Simulation summary

We ran r²SCAN on tetragonal Sn₈Cd₄Be₃FeP₁₆ (I4̄) and found that its total magnetic moment is 0.00 μB/formula unit.
We ran r²SCAN on η-Ni₃Ti and found that its magnetic moment per formula unit is 0.00 μB.
When LiPt2 (Fd-3m) is calculated with LDA, the net moment is 0.00 μB/formula unit.
We ran r²SCAN+U+rVV10 on monoclinic Mn₂SrO₄ (P2₁/m) and found that its magnetic moment is 0.00 μB/formula unit.
We ran r²SCAN on Y4InN5 (I4/m) and found that its total spin moment per formula unit is 0.00 μB.
We ran RPBE on tetragonal FeRuTa₂ (P4/mmm) (remark: another spin order may be lower) and found that its M_tot per f.u. is 1.41 Bohr magnetons.
We ran HSE06 on NaNdO2 (I41/amd) (remark: other calculations of this phase find no net moment) and found that its total magnetic moment per formula unit is 3.0 μB.
We ran r²SCAN on PuOSe (P4/nmm) and found that its net magnetic moment is 0.00 μB per formula unit.
When tetragonal iron distannide (FeSn₂) (P4/mmm) is calculated with LAK (remark: another spin order may be lower), the magnetic moment is 2.16 μB per formula unit.
When rhombohedral RhNi₃LiCs₂Te₆ (R3̄m) is calculated with r²SCAN+rVV10, the net magnetic moment is 0.00 μB per formula unit.
When tetragonal LaOSe (I4/mmm) is calculated with HSE06, the net magnetic moment is 0.00 μB per formula unit.
We ran PBEsol on tetragonal NiCrYBaO₅ (P4mm) (remark: another spin order may be lower) and found that its magnetic moment is 2.51 μB per formula unit.